Simulation summary

C16H8Br8GaS4Se8 [C2/c], -0.5% uniaxial strain along [001] | r2SCAN+D3(BJ) | longest distance from C to its first shell of neighbours 1.358 Å